{"compound": "Au2AgBi", "space_group": "P-6m2", "method": "PBEsol", "unit cell volume (Z = 1) [Å³]": 89.42}